First-principles data

| formula | space group | case | functional | remark | result |
|---|---|---|---|---|---|
| C4H14Cl4CuN2 | P2_1/c | - | HSE | - | max abs(m) in Cu atomic spheres 0.65 Bohr magnetons |
| Sc6WO12 | R-3 | - | r²SCAN | - | lowest q = 0 optical phonon frequency ν_opt (minus sign if imaginary) 135.2 cm-1; average high-frequency dielectric constant 4.815; n_avg (long-wavelength limit, mean over directions) 2.194; birefringence Δn (ne − no) -0.051 |
| Ca2Cr2O5 | Ima2 | - | r²SCAN+U | - | volume per atom 12 Å^3/atom |
| melt-quenched amorphous indium-gallium-zinc-oxygen (14.3 at.% In, 14.3 at.% Ga, 14.3 at.% Zn and 57.1 at.% O) | - | F_{O} defect | HSE | this method failed its lab check; a learned potential made the glass; only 2 of 6 sites gave a value | site-to-site standard deviation of the ε(+1/-1) transition level relative to the valence band maximum 0.03 eV |